Calculations on monoclinic Nb6C5 (C2/m) with PBEsol yield a magnetic moment of 0.00 μB per formula unit.
With r²SCAN, we obtain for Ba3Pb5S8 (R-3m) a magnetic moment of 0.00 μB per formula unit.
With LDA, we obtain for PuOs2Si2 (plutonium osmium silicide) (I4/mmm) a magnetic moment of 4.92 μB per formula unit.
Calculations on Y6In2O (yttrium indium oxide) (Fm-3m) with PBEsol yield a magnetic moment of 0.00 μB per formula unit.